Simulation summary

When AgBe2AlO4 (No. 164) is calculated with HSE06, the calculated least direct gap is 3.95 eV.

When CsRbCd2Sb2 (No. 164) is calculated with HSE06, the calculated least direct gap is 0.75 eV, the calculated band gap with spin-orbit coupling is 0.53 eV and the calculated least direct gap with spin-orbit coupling is 0.53 eV.

We ran HSE06 on Ag3Nb7O19 (No. 176) and found that its calculated least direct gap is 2.79 eV and its calculated band gap with spin-orbit coupling is 2.41 eV.

We ran HSE06 on AgMgCo2F8 (No. 38) and found that its calculated least direct gap is 0.88 eV.

When Cs2HgGe (Cmcm) is calculated with HSE06, the calculated least direct gap is 0.62 eV and the calculated band gap with spin-orbit coupling is 0.60 eV.

When SnGeO4 (Cmmm) is calculated with HSE06, the calculated least direct gap is 3.05 eV and the calculated band gap with spin-orbit coupling is 3.05 eV.

When Zn5SeS4 (I-4) is calculated with HSEsol, the calculated least direct gap is 3.08 eV, the calculated band gap with spin-orbit coupling is 3.02 eV, the density is 4.47 g/cm³ and the energy above competing phases is 4 meV/atom.

We ran HSE06 on LiTlRu2O8 (No. 148) and found that its calculated least direct gap is 1.06 eV.